## Sc$_{3}$Cu$_{2}$CsTe$_{6}$ (C2/m)
r2SCAN+SOC results
remark: The undoped crystal's own electrons and holes change the coefficient by 10 μV/K or more up to 10¹⁹ per cm³ at 300 K, up to 10¹⁹ at 600 K and up to 10²⁰ at 900 K, and the second set's often at heavier doping and lower temperature too. Those values hang on the gap, and on giving electrons and holes the same relaxation time. r2SCAN usually makes a gap too narrow. HSE06 gives these bands a gap of 0.47 eV
intrinsic Seebeck coefficient at room temperature with DOS scattering: 184 μV/K
intrinsic Seebeck coefficient at 600 K with DOS scattering: 119 μV/K
intrinsic Seebeck coefficient at 900 K with DOS scattering: 89 μV/K

## LiAs (P21/c)
r2SCAN+SOC results
remark: The undoped crystal's own electrons and holes change the coefficient by 10 μV/K or more up to 10¹⁹ per cm³ at 900 K, and the second set's often at heavier doping and lower temperature too. Those values hang on the gap, and on giving electrons and holes the same relaxation time. r2SCAN usually makes a gap too narrow. HSE06 gives these bands a gap of 0.98 eV
intrinsic Seebeck coefficient at 900 K with DOS scattering: 97 μV/K

## In$_{2}$SiTe (I$\bar{4}$2d)
HSE06+SOC results
intrinsic Seebeck coefficient at 600 K with DOS scattering: -829 μV/K
intrinsic Seebeck coefficient at 900 K with DOS scattering: -552 μV/K

## half-Heusler NiErSb (F$\bar{4}$3m)
r2SCAN+SOC results
remark: The undoped crystal's own electrons and holes change the coefficient by 10 μV/K or more up to 10¹⁹ per cm³ at 600 K and up to 10²⁰ at 900 K, and the second set's often at heavier doping and lower temperature too. Those values hang on the gap, and on giving electrons and holes the same relaxation time. In the DFT code and without spin-orbit coupling, HSE06 gives these bands a gap of 0.42 eV
intrinsic Seebeck coefficient at room temperature with DOS scattering: 541 μV/K
intrinsic Seebeck coefficient at 600 K with DOS scattering: 267 μV/K
intrinsic Seebeck coefficient at 900 K with DOS scattering: 171 μV/K

## CdHgTe$_{2}$ (R3m)
r2SCAN+SOC results
remark: The undoped crystal's own electrons and holes change the coefficient by 10 μV/K or more up to 10¹⁹ per cm³ at 300 K, up to 10¹⁹ at 600 K and up to 10²⁰ at 900 K, and the second set's often at heavier doping and lower temperature too. Those values, of which some even have their sign reversed, hang on the gap, and on giving electrons and holes the same relaxation time. r2SCAN can close a real gap. HSE06 gives these bands a gap of 0.32 eV
intrinsic Seebeck coefficient at room temperature with DOS scattering: -29 μV/K
intrinsic Seebeck coefficient at 600 K with DOS scattering: -18 μV/K
intrinsic Seebeck coefficient at 900 K with DOS scattering: -20 μV/K

## ScRuP (P-62m)
r2SCAN+SOC results
remark: The undoped crystal's own electrons and holes change the coefficient by 10 μV/K or more up to 10²¹ per cm³ at 300 K, up to 10²¹ at 600 K and up to 10²¹ at 900 K, and the second set's often at heavier doping and lower temperature too. Those values, of which some even have their sign reversed, hang on the overlap, and on giving electrons and holes the same relaxation time. r2SCAN can close a real gap. HSE06 gives these bands no gap
intrinsic Seebeck coefficient at room temperature with DOS scattering: 0 μV/K
intrinsic Seebeck coefficient at 600 K with DOS scattering: 1 μV/K
intrinsic Seebeck coefficient at 900 K with DOS scattering: 5 μV/K

## TiInCuS$_{4}$ (Imma)
r2SCAN+SOC results
remark: The undoped crystal's own electrons and holes change the coefficient by 10 μV/K or more up to 10¹⁹ per cm³ at 300 K, up to 10²⁰ at 600 K and up to 10²¹ at 900 K, and the second set's often at heavier doping and lower temperature too. Those values hang on the gap, and on giving electrons and holes the same relaxation time. r2SCAN can close a real gap. HSE06 gives these bands a gap of 0.58 eV
intrinsic Seebeck coefficient at room temperature with DOS scattering: -14 μV/K
intrinsic Seebeck coefficient at 600 K with DOS scattering: -11 μV/K
intrinsic Seebeck coefficient at 900 K with DOS scattering: -13 μV/K

## Tl$_{2}$O (R$\bar{3}$m)
r2SCAN+SOC results
remark: The undoped crystal's own electrons and holes change the coefficient by 10 μV/K or more up to 10¹⁸ per cm³ at 600 K and up to 10¹⁹ at 900 K, and the second set's often at heavier doping and lower temperature too. Those values, of which some even have their sign reversed, hang on the gap, and on giving electrons and holes the same relaxation time. r2SCAN usually makes a gap too narrow. HSE06 gives these bands a gap of 0.89 eV
intrinsic Seebeck coefficient at 600 K with DOS scattering: -579 μV/K
intrinsic Seebeck coefficient at 900 K with DOS scattering: -394 μV/K

## AgKSe (P4/nmm)
HSE06+SOC results
intrinsic Seebeck coefficient at 900 K with DOS scattering: -750 μV/K

## GaGeS (R$\bar{3}$m)
HSE06+SOC results
intrinsic Seebeck coefficient at 600 K with DOS scattering: -479 μV/K
intrinsic Seebeck coefficient at 900 K with DOS scattering: -328 μV/K

## SrBaTe$_{4}$ (P4/nbm)
r2SCAN+SOC results
remark: The undoped crystal's own electrons and holes change the coefficient by 10 μV/K or more up to 10¹⁸ per cm³ at 600 K and up to 10¹⁹ at 900 K, and the second set's often at heavier doping and lower temperature too. Those values hang on the gap, and on giving electrons and holes the same relaxation time. r2SCAN usually makes a gap too narrow. HSE06 gives these bands a gap of 0.94 eV
intrinsic Seebeck coefficient at room temperature with DOS scattering: 823 μV/K
intrinsic Seebeck coefficient at 600 K with DOS scattering: 455 μV/K
intrinsic Seebeck coefficient at 900 K with DOS scattering: 315 μV/K

## TaRhCa$_{2}$O$_{6}$ (P2$_{1}$/c)
r2SCAN+SOC results
remark: The undoped crystal's own electrons and holes change the coefficient by 10 μV/K or more up to 10¹⁸ per cm³ at 900 K, and the second set's often at heavier doping and lower temperature too. Those values hang on the gap, and on giving electrons and holes the same relaxation time. r2SCAN usually makes a gap too narrow. HSE06 gives these bands a gap of 2.93 eV; The holes are so heavy that they may hop rather than move in bands, which the calculation assumes
intrinsic Seebeck coefficient at 900 K with DOS scattering: -900 μV/K

## BiCuOTe (P4/nmm)
r2SCAN+SOC results
remark: The undoped crystal's own electrons and holes change the coefficient by 10 μV/K or more up to 10²⁰ per cm³ at 300 K, up to 10²⁰ at 600 K and up to 10²¹ at 900 K, and the second set's often at heavier doping and lower temperature too. Those values, of which some even have their sign reversed, hang on the overlap, and on giving electrons and holes the same relaxation time. r2SCAN can close a real gap. HSE06 gives these bands a gap of 0.20 eV
intrinsic Seebeck coefficient at room temperature with DOS scattering: -67 μV/K
intrinsic Seebeck coefficient at 600 K with DOS scattering: -56 μV/K
intrinsic Seebeck coefficient at 900 K with DOS scattering: -46 μV/K

## alpha-SnS (Pnma)
r2SCAN+SOC results
remark: The undoped crystal's own electrons and holes change the coefficient by 10 μV/K or more up to 10¹⁸ per cm³ at 900 K, and the second set's often at heavier doping and lower temperature too. Those values hang on the gap, and on giving electrons and holes the same relaxation time. r2SCAN usually makes a gap too narrow. HSE06 gives these bands a gap of 1.17 eV
intrinsic Seebeck coefficient at 600 K with DOS scattering: -698 μV/K
intrinsic Seebeck coefficient at 900 K with DOS scattering: -450 μV/K

## ZrS$_{3}$ (Cmcm)
r2SCAN+SOC results
remark: The undoped crystal's own electrons and holes change the coefficient by 10 μV/K or more up to 10¹⁸ per cm³ at 900 K, and the second set's often at heavier doping and lower temperature too. Those values hang on the gap, and on giving electrons and holes the same relaxation time. r2SCAN usually makes a gap too narrow. HSE06 gives these bands a gap of 1.82 eV
intrinsic Seebeck coefficient at 900 K with DOS scattering: -636 μV/K

## AgSrTeF (P4/nmm)
r2SCAN+SOC results
intrinsic Seebeck coefficient at 900 K with DOS scattering: -879 μV/K

## MoZnN$_{2}$ (P6$_{3}$mc)
r2SCAN+SOC results
remark: The undoped crystal's own electrons and holes change the coefficient by 10 μV/K or more up to 10¹⁹ per cm³ at 300 K, up to 10²⁰ at 600 K and up to 10²⁰ at 900 K, and the second set's often at heavier doping and lower temperature too. Those values, of which some even have their sign reversed, hang on the gap, and on giving electrons and holes the same relaxation time. r2SCAN usually makes a gap too narrow. HSE06 gives these bands a gap of 0.53 eV
intrinsic Seebeck coefficient at 600 K with DOS scattering: 63 μV/K
intrinsic Seebeck coefficient at 900 K with DOS scattering: 60 μV/K

## WSrON$_{2}$ (P1)
r2SCAN+SOC results
remark: The undoped crystal's own electrons and holes change the coefficient by 10 μV/K or more up to 10¹⁹ per cm³ at 900 K, and the second set's often at heavier doping and lower temperature too. Those values hang on the gap, and on giving electrons and holes the same relaxation time. r2SCAN usually makes a gap too narrow. HSE06 gives these bands a gap of 1.41 eV
intrinsic Seebeck coefficient at 600 K with DOS scattering: -426 μV/K
intrinsic Seebeck coefficient at 900 K with DOS scattering: -300 μV/K

## Sr$_{5}$As$_{2}$P$_{6}$ (C2/m)
HSE06+SOC results
intrinsic Seebeck coefficient at 900 K with DOS scattering: -653 μV/K

## Y3Ag3SnS8 (R-3m)
HSE06+SOC results
intrinsic Seebeck coefficient at 600 K with DOS scattering: -730 μV/K
intrinsic Seebeck coefficient at 900 K with DOS scattering: -490 μV/K

## Sr$_{2}$BaAsN (P4/mmm)
HSE06+SOC results
intrinsic Seebeck coefficient at room temperature with DOS scattering: -696 μV/K
intrinsic Seebeck coefficient at 600 K with DOS scattering: -361 μV/K
intrinsic Seebeck coefficient at 900 K with DOS scattering: -250 μV/K

## SrCu2SiSe4 (I222)
HSE06+SOC results
intrinsic Seebeck coefficient at 600 K with DOS scattering: -130 μV/K
intrinsic Seebeck coefficient at 900 K with DOS scattering: -97 μV/K

## 2H-WSe2 (P63/mmc)
r2SCAN+SOC results
remark: The undoped crystal's own electrons and holes change the coefficient by 10 μV/K or more up to 10¹⁸ per cm³ at 900 K, and the second set's often at heavier doping and lower temperature too. Those values hang on the gap, and on giving electrons and holes the same relaxation time. r2SCAN usually makes a gap too narrow. HSE06 gives these bands a gap of 1.40 eV
intrinsic Seebeck coefficient at 600 K with DOS scattering: 304 μV/K
intrinsic Seebeck coefficient at 900 K with DOS scattering: 202 μV/K

## SrCuScSe2S (Cmcm)
HSE06+SOC results
intrinsic Seebeck coefficient at 900 K with DOS scattering: -358 μV/K

## ScAgSrTe$_{3}$ (P2$_{1}$/m)
r2SCAN+SOC results
remark: The undoped crystal's own electrons and holes change the coefficient by 10 μV/K or more up to 10¹⁸ per cm³ at 600 K and up to 10¹⁹ at 900 K, and the second set's often at heavier doping and lower temperature too. Those values hang on the gap, and on giving electrons and holes the same relaxation time. r2SCAN usually makes a gap too narrow. HSE06 gives these bands a gap of 0.81 eV
intrinsic Seebeck coefficient at room temperature with DOS scattering: 286 μV/K
intrinsic Seebeck coefficient at 600 K with DOS scattering: 80 μV/K

## Cu$_{2}$SrGeSe$_{4}$ (Ama2)
r2SCAN+SOC results
remark: The undoped crystal's own electrons and holes change the coefficient by 10 μV/K or more up to 10¹⁹ per cm³ at 900 K, and the second set's often at heavier doping and lower temperature too. Those values hang on the gap, and on giving electrons and holes the same relaxation time. r2SCAN usually makes a gap too narrow. HSE06 gives these bands a gap of 1.70 eV
intrinsic Seebeck coefficient at 600 K with DOS scattering: -510 μV/K
intrinsic Seebeck coefficient at 900 K with DOS scattering: -357 μV/K

## ZnCdTe$_{2}$ (P$\bar{4}$m2)
HSE06+SOC results
intrinsic Seebeck coefficient at 900 K with DOS scattering: -852 μV/K

## GaNaK$_{2}$P$_{2}$ (Ibam)
r2SCAN+SOC results
intrinsic Seebeck coefficient at 900 K with DOS scattering: -961 μV/K

## HoAuGe (P63mc)
r2SCAN+SOC results
remark: The undoped crystal's own electrons and holes change the coefficient by 10 μV/K or more up to 10²⁰ per cm³ at 300 K, up to 10²⁰ at 600 K and up to 10²⁰ at 900 K, and the second set's often at heavier doping and lower temperature too. Those values, of which some even have their sign reversed, hang on the overlap, and on giving electrons and holes the same relaxation time. r2SCAN can close a real gap. In the DFT code and without spin-orbit coupling, HSE06 gives these bands no gap
intrinsic Seebeck coefficient at room temperature with DOS scattering: 99 μV/K
intrinsic Seebeck coefficient at 600 K with DOS scattering: 55 μV/K
intrinsic Seebeck coefficient at 900 K with DOS scattering: 40 μV/K

## AuAsTe (Pca2$_{1}$)
HSE06+SOC results
intrinsic Seebeck coefficient at 600 K with DOS scattering: -493 μV/K
intrinsic Seebeck coefficient at 900 K with DOS scattering: -342 μV/K

## MoAlB MAB phase (Cmcm)
r2SCAN+SOC results
remark: The undoped crystal's own electrons and holes change the coefficient by 10 μV/K or more up to 10²¹ per cm³ at 300 K, up to 10²¹ at 600 K and up to 10²¹ at 900 K, and the second set's often at heavier doping and lower temperature too. Those values, of which some even have their sign reversed, hang on the overlap, and on giving electrons and holes the same relaxation time. r2SCAN can close a real gap. HSE06 gives these bands no gap
intrinsic Seebeck coefficient at room temperature with DOS scattering: 9 μV/K
intrinsic Seebeck coefficient at 600 K with DOS scattering: 7 μV/K
intrinsic Seebeck coefficient at 900 K with DOS scattering: 5 μV/K

## SrCa3Si2 (Pmc21)
HSE06+SOC results
intrinsic Seebeck coefficient at 600 K with DOS scattering: -607 μV/K
intrinsic Seebeck coefficient at 900 K with DOS scattering: -415 μV/K